Within BEEF-vdW, LaLuInF$_{7}$ (Amm2) (remark: doubtful: it includes the strain energy of another functional's geometry) is found to have a formation energy of -3.7 eV per atom.
Within DFT (r2SCAN), a (100)-oriented ScHf$_{3}$Si$_{4}$ surface (Pm) (outermost layer HfSi, subsurface Si) is found to have a work function of 3.8 eV.
the (101) DyB2C2 surface (#127) (Dy termination above BC and, on the other side, BC termination above BC) was studied in DFT (r2SCAN), where its mean surface energy equals 1.95 J/m² and its mean tensile surface stress averaged over directions equals 1.5 N/m.
Within hybrid DFT (HSE06), CsInZnSe$_{2}$ (Cmme) is found to have a volume of 35 Å³ per atom.
Within DFT (r2SCAN), A15 Ta$_{3}$Au (Pm-3n) is found to have a net magnetic moment of 0.1 μB per atom.
Mg2Rh2Ga3 (C2/m) was studied in DFT (r2SCAN), where its mean Bader basin volume (Mg) equals 6.4 Å³, its mean Bader basin volume (Rh) equals 25.1 Å³ and its mean Bader basin volume (Ga) equals 17.7 Å³.
CaLaY$_{2}$Ru (P4/mmm) was studied in DFT (r2SCAN), where its states at the Fermi level per eV per atom of its element (Ca 3d) equals 0.40, its states at the Fermi level per eV per atom of its element (La 5d) equals 0.97, its states at the Fermi level per eV per atom of its element (La 4f) equals 0.11, its states at the Fermi level per eV per atom of its element (Y 4d) equals 0.63 and its states at the Fermi level per eV per atom of its element (Ru 4d) equals 0.25.
C$_{29}$H$_{23}$OP (Cc) (at 0.5 gigapascals) was studied in rVV10 (remark: without LO-TO splitting), where its highest zone-center phonon frequency equals 3142 cm⁻¹.
Within DFT (r2SCAN), La$_{2}$Pd$_{3}$Ga$_{4}$Si (P-4m2) is found to have a resistivity times mean free path along worst axis of 38.3 ×10⁻¹⁶ Ω m².
A native Te interstitial (Te$_\text{i}$) in ZnTe (P6$_{3}$mc) (in the growth environment that most promotes this defect) was studied in r²SCAN+rVV10 with HSE06 band edges, where its formation energy with Fermi level in mid gap equals 2.51 eV.
Within r²SCAN+U, 9R-CsNiF$_{3}$ is found to have a mean Bader charge (Cs) of 0.93 e, a mean Bader charge (Ni) of 1.46 e and a mean Bader charge (F) of -0.80 e.
Within DFT (r2SCAN), K$_{2}$Ge$_{2}$O$_{3}$ (I2$_{1}$3) is found to have a formation energy of -1.6 eV per atom.
Within r²SCAN+U, MgCrV(PO$_{4}$)$_{2}$F$_{2}$ (P1) is found to have an energy above hull of 42 meV/atom and a density of 3.40 g/cm³.
Within r²SCAN+rVV10 with HSE06 band edges, P6/mmm TaB2(10-12) on I4/mmm Sr3Ti2O7(001) (remark: this method failed a lab check: a barrier's change between two metals on one substrate) is found to have an electron barrier of -0.10 eV and a hole barrier of 3.55 eV.
Within DFT (r2SCAN), Nb$_{2}$RuAu (P4/mmm) is found to have a permittivity at 633 nm (ε1) of -3.8 and a permittivity at 633 nm (ε2) of 31.
Li$_{4}$PmHo$_{3}$Se$_{8}$ (R-3m) was studied in hybrid DFT (HSE06) (remark: 4f levels left out), where its computed band gap equals 2.3 eV.
Within r²SCAN+U, a (001)-oriented ZrVO$_{4}$ surface (C2/m) (outermost layer O, subsurface O and ZrV) is found to have a surface energy of 0.9 J/m².
InGa$_{4}$P$_{5}$ (I-4m2) (constrained to the InGa$_{4}$As$_{5}$ lattice) was studied in DFT (r2SCAN), where its lowest optical phonon at the zone centre (negative if imaginary) equals 65.86 cm⁻¹.
SrIn2As2 (P63/mmc) was studied in r²SCAN+rVV10, where its energy above hull equals 0.0 meV/atom, its cohesive energy equals 3.47 eV/atom and its density equals 5.52 g/cm³.
CuSbF$_{7}$ (Imma) was studied in r²SCAN+U, where its electrons per atom (filled shells, F 2p) equals 5.6 and its band centre from the valence band top (filled shells, F 2p) equals -2.53 eV.
Within r²SCAN shifted to the HSE06 gap, Ra$_{3}$Gd$_{2}$MoO$_{9}$ (P-3m1) is found to have an onset of direct absorption at 1 per μm of 3.29 eV, a computed onset above band gap of 0.17 eV, an onset of direct absorption at 10 per μm of 4.28 eV, a direct absorption at 589 nm of 0.00 per μm and an efficiency of an ideal solar cell 0.5 μm thick by direct absorption of 2.2 %.
Within r²SCAN with HSE06 band edges, a Eu atom occupying a Ca lattice site (EuCa) in titanite-type CaGe$_{2}$O$_{5}$ (C2/c) is found to have an emission width at 300 K (hole capture at charge 0) of 0.52 eV.
Sr2Cu2CoO2S2 (I4/mmm) was studied in DFT (r2SCAN), where its bulk modulus equals 90 GPa.
Within DFT (r2SCAN), Gd$_{4}$GaSbS$_{9}$ (Aea2) is found to have a mean Bader charge (Gd) of 1.95 e, a mean Bader charge (Ga) of 1.34 e, a mean Bader charge (Sb) of 1.23 e and a mean Bader charge (S) of -1.15 e.
Within DFT (r2SCAN), W is found to have a bulk modulus of 320 GPa. In the lab, W (Im-3m) shows a bulk modulus of 300 GPa (single crystal, from elastic constants).
MgCu$_{4}$Sn (F-43m) was studied in HSE06 + spin-orbit coupling, where its undoped Seebeck coefficient with scattering by density of states (300 K) equals -3 μV/K, its undoped Seebeck coefficient with scattering by density of states (600 K) equals -8 μV/K and its undoped Seebeck coefficient with scattering by density of states (900 K) equals -13 μV/K.
Within r²SCAN with HSE06 band edges, K on Ba's site in Ba2TmNbO6 (Fm-3m) (in the growth that favours it most) is found to have a formation energy with Fermi level in mid gap of -0.40 eV.
Within PET-OMAD-S (machine-learned potential), LaPdGaSn (R3m) is found to have a bulk modulus of 76 GPa.
Sr8In2Si (Immm) was studied in DFT (r2SCAN), where its nearest neighbours (Sr–Si) equals 3.16 Å, its nearest neighbours (Sr–In) equals 3.58 Å and its nearest neighbours (Sr–Sr) equals 3.63 Å.
Within DFT (r2SCAN), NbV$_{2}$Ru (P4/mmm) is found to have an absorption of a small sphere in water (400 to 700 nm) of 9.7 μm²/μm³ and an absorption of a small sphere in water (700 to 1350 nm) of 2.7 μm²/μm³.
CsKCoCl4 (P21/m) was studied in r²SCAN+U+rVV10, where its computed least direct gap equals 3.64 eV.
Within r²SCAN+U, YBi$_{2}$FeO$_{6}$ (R3) (300 K) is found to have a frequency below which heat is carried (50%) of 44 cm-1 and a frequency below which heat is carried (90%) of 184 cm-1.